First-principles data

formula  space group  system  functional  remark  result
tetragonal CdCuAgGeSe₄  I4̄, tetragonal  point defect Nd_Cd  DD-RSH-CAM  4f levels left out  charge-state transition level (1+/0) referenced to the VBM 1.12 eV; charge-state transition level (1+/0) under the CBM 0.00 eV
sulvanite-type TaCu₃Te₄  -  point defect Taᵢ  r2SCAN+rVV10 with HSE06 band edges  -  charge-state transition level (0/1-) referenced to the VBM 1.48 eV; charge-state transition level (0/1-) under the CBM 0.24 eV
Sr(NO3)2  Pa-3  Y on Sr's site  r2SCAN with HSE06 band edges  -  charge-state transition level (1+/0) referenced to the VBM 4.22 eV; charge-state transition level (1+/0) under the CBM 1.66 eV; charge-state transition level (0/1-) referenced to the VBM 4.84 eV; charge-state transition level (0/1-) under the CBM 1.04 eV
m-ZrO₂  -  Ge_Zr-Y_Zr complex  HSE06 hybrid DFT  -  charge-state transition level (0/1-) referenced to the VBM 0.90 eV; charge-state transition level (0/1-) under the CBM 4.30 eV; charge-state transition level (1-/3-) referenced to the VBM 3.97 eV; charge-state transition level (1-/3-) under the CBM 1.24 eV
rhombohedral Lu₄Ba₃O₉  R32, rhombohedral  point defect Va_O  HSE06 hybrid DFT  further charges may be stable; The perfect crystal gains by a distortion that a defect or a carrier set off in another calculation, so it is probably unstable at 0 K, and these numbers are for the undistorted form; From another starting structure this defect rearranged the whole cell, so a lower form exists, its energies are upper limits, and its levels may be wrong  charge-state transition level (2+/1+) referenced to the VBM 2.95 eV; charge-state transition level (2+/1+) under the CBM 1.75 eV; charge-state transition level (1+/0) referenced to the VBM 3.88 eV; charge-state transition level (1+/0) under the CBM 0.82 eV
β-Ga₂O₃  C2/m, monoclinic  Va_Ga-Va_O complex  HSE06 hybrid DFT  v_Ga–v_O can rearrange into a lower defect  charge-state transition level (0/1-) referenced to the VBM 1.84 eV; charge-state transition level (0/1-) under the CBM 2.35 eV
rhombohedral LaKTe₂  R3̄m, rhombohedral  point defect Va_La  HSE06 hybrid DFT  further charges may be stable  charge-state transition level (1-/3-) referenced to the VBM 1.14 eV; charge-state transition level (1-/3-) under the CBM 1.06 eV
argyrodite-type TaAg₇S₆  Pc, monoclinic  point defect Sr_Ag, site 2a at 0.83 0.34 0.57  r2SCAN with HSE06 band edges  -  charge-state transition level (1+/0) referenced to the VBM 1.67 eV; charge-state transition level (1+/0) under the CBM 0.02 eV
Zn5SeS4  I-4m2  Se vacancy  DD-RSH-CAM  -  charge-state transition level (2+/0) referenced to the VBM 1.83 eV; charge-state transition level (2+/0) under the CBM 1.88 eV; charge-state transition level (0/1-) referenced to the VBM 2.97 eV; charge-state transition level (0/1-) under the CBM 0.74 eV; charge-state transition level (1-/2-) referenced to the VBM 3.33 eV; charge-state transition level (1-/2-) under the CBM 0.38 eV
Ba2SiSe4  P21/m  N on Se's site, site 4f at 0.01 0.51 0.28  r2SCAN+rVV10 with HSE06 band edges  further charges may be stable  charge-state transition level (0/1-) referenced to the VBM 0.90 eV; charge-state transition level (0/1-) under the CBM 2.35 eV
tetragonal PbTiO3  P4mm  Ti vacancy  HSE06 hybrid DFT  -  charge-state transition level (4+/3+) referenced to the VBM 0.03 eV; charge-state transition level (4+/3+) under the CBM 3.09 eV; charge-state transition level (3+/1+) referenced to the VBM 0.05 eV; charge-state transition level (3+/1+) under the CBM 3.07 eV; charge-state transition level (1+/0) referenced to the VBM 0.23 eV; charge-state transition level (1+/0) under the CBM 2.90 eV
orthorhombic CdCu₂GeSe₄  Pmn2₁, orthorhombic  point defect In_Cd  r2SCAN with HSE06 band edges  -  charge-state transition level (1+/0) referenced to the VBM 0.93 eV; charge-state transition level (1+/0) under the CBM 0.01 eV
monoclinic ZnCu₂SiSe₂S₂  C2, monoclinic  point defect Co_Zn  r2SCAN with HSE06 band edges  further charges may be stable  charge-state transition level (0/1-) referenced to the VBM 1.52 eV; charge-state transition level (0/1-) under the CBM 0.54 eV
rhombohedral AlZnAsS  R3m, rhombohedral  point defect Va_Zn  HSE06 hybrid DFT  further charges may be stable  charge-state transition level (1-/2-) referenced to the VBM 0.91 eV; charge-state transition level (1-/2-) under the CBM 1.36 eV
monoclinic C₆H₅Cu₂N₅  P2₁/c, monoclinic  point defect S_N, site 4e at 0.29 0.06 0.78  r2SCAN+rVV10 with HSE06 band edges  further charges may be stable  charge-state transition level (1+/0) referenced to the VBM 1.42 eV; charge-state transition level (1+/0) under the CBM 1.58 eV
beta-Si₃N₄  P6₃/m, hexagonal  Ti_Si-Hᵢ complex  r2SCAN meta-GGA  -  charge-state transition level (1+/0) referenced to the VBM 2.39 eV; charge-state transition level (0/1-) referenced to the VBM 2.08 eV; charge-state transition level (1-/2-) referenced to the VBM 4.19 eV